Computed values

r2SCAN+rVV10 gives Tl₂HgSbS₄ (space group C2) an energy above hull of 77 meV/atom, a cohesive energy of 2.85 eV/atom, a states at Fermi level of 0.31 per eV per atom, an unenhanced Sommerfeld coefficient of 5.76 mJ/(mol K²), a density of 7.08 g/cm³ and a formation energy with spin-orbit coupling of -0.249 eV/atom. r2SCAN gives Y₆Rh₂Ag intermetallic (space group Immm) an energy above hull of 29 meV/atom, a cohesive energy of 4.77 eV/atom, a states at Fermi level of 0.95 per eV per atom, an unenhanced Sommerfeld coefficient of 20.25 mJ/(mol K²) and a density of 6.07 g/cm³. r2SCAN+rVV10 gives Ac₄SiS₃ (space group I4/mmm) an energy above hull of 0.0 meV/atom, a cohesive energy of 5.66 eV/atom, a states at Fermi level of 0.37 per eV per atom, an unenhanced Sommerfeld coefficient of 6.88 mJ/(mol K²), a density of 7.21 g/cm³ and a formation energy with spin-orbit coupling of -1.975 eV/atom. r2SCAN gives Fe₅Ni intermetallic (space group P4/mmm) an energy above hull of 63 meV/atom, a cohesive energy of 4.65 eV/atom, a states at Fermi level of 0.66 per eV per atom, an unenhanced Sommerfeld coefficient of 9.36 mJ/(mol K²) and a density of 7.96 g/cm³. r2SCAN gives yttrium rhodium germanide (Y₅Rh₄Ge₁₀) (space group P4/mbm) an energy above hull of 1 meV/atom, a cohesive energy of 5.13 eV/atom, a states at Fermi level of 0.35 per eV per atom, an unenhanced Sommerfeld coefficient of 15.8 mJ/(mol K²) and a density of 7.26 g/cm³. r2SCAN+rVV10 gives tin sulfide (Sn₅S₆) (space group C2/m) an energy above hull of 91 meV/atom, a cohesive energy of 3.68 eV/atom, a states at Fermi level of 0.31 per eV per atom, an unenhanced Sommerfeld coefficient of 8.1 mJ/(mol K²), a density of 4.88 g/cm³ and a formation energy with spin-orbit coupling of -0.421 eV/atom. r2SCAN+U predicts that CaCu3MnRu3O12 (space group R-3) has an energy above hull of 17 meV/atom, a states at Fermi level of 0.33 per eV per atom, an unenhanced Sommerfeld coefficient of 15.4 mJ/(mol K²) and a density of 6.34 g/cm³. r2SCAN gives YScMn2Si2C (space group Cm) an energy above hull of 17 meV/atom, a cohesive energy of 5.13 eV/atom, a states at Fermi level of 0.47 per eV per atom, an unenhanced Sommerfeld coefficient of 7.70 mJ/(mol K²) and a density of 4.78 g/cm³. r2SCAN+rVV10 predicts that Ba4GaBi4 (space group P42/nmc) has an energy above hull of 39 meV/atom, a cohesive energy of 3.43 eV/atom, a states at Fermi level of 0.52 per eV per atom, an unenhanced Sommerfeld coefficient of 11.07 mJ/(mol K²), a density of 6.53 g/cm³ and a formation energy with spin-orbit coupling of -1.000 eV/atom. r2SCAN gives SrRhZn₃ intermetallic (space group C2/m) an energy above hull of 7 meV/atom, a cohesive energy of 2.70 eV/atom, a states at Fermi level of 0.42 per eV per atom, an unenhanced Sommerfeld coefficient of 5.00 mJ/(mol K²) and a density of 6.26 g/cm³. r2SCAN predicts that Y₃Ga₄Al₄ intermetallic (space group Immm) has an energy above hull of 85 meV/atom, a cohesive energy of 3.97 eV/atom, a states at Fermi level of 0.38 per eV per atom, an unenhanced Sommerfeld coefficient of 9.8 mJ/(mol K²) and a density of 4.97 g/cm³. r2SCAN predicts that MgPd₂Cu intermetallic (space group P4/mmm) has an energy above hull of 6 meV/atom, a cohesive energy of 3.92 eV/atom, a states at Fermi level of 0.22 per eV per atom, an unenhanced Sommerfeld coefficient of 2.04 mJ/(mol K²) and a density of 8.79 g/cm³. r2SCAN predicts that cubic perovskite strontium chromite (SrCrO3) has an energy above hull of 23 meV/atom, a cohesive energy of 5.44 eV/atom, a states at Fermi level of 0.45 per eV per atom, an unenhanced Sommerfeld coefficient of 5.25 mJ/(mol K²) and a density of 5.63 g/cm³. r2SCAN gives ordered Mg₀.₅Zn₀.₅Ir (space group C2/m) an energy above hull of 92 meV/atom, a cohesive energy of 4.61 eV/atom, a states at Fermi level of 0.36 per eV per atom, an unenhanced Sommerfeld coefficient of 1.70 mJ/(mol K²), a density of 13.61 g/cm³ and a formation energy with spin-orbit coupling of -0.250 eV/atom. r2SCAN gives Hf2TiAs3 (space group P-3m1) an energy above hull of 89 meV/atom, a cohesive energy of 5.37 eV/atom, a states at Fermi level of 0.42 per eV per atom, an unenhanced Sommerfeld coefficient of 6.00 mJ/(mol K²), a density of 9.14 g/cm³ and a formation energy with spin-orbit coupling of -1.030 eV/atom. r2SCAN predicts that Y₃GaAl₃ intermetallic (space group Imm2) has an energy above hull of 57 meV/atom, a cohesive energy of 4.26 eV/atom, a states at Fermi level of 0.49 per eV per atom, an unenhanced Sommerfeld coefficient of 8.12 mJ/(mol K²) and a density of 4.32 g/cm³.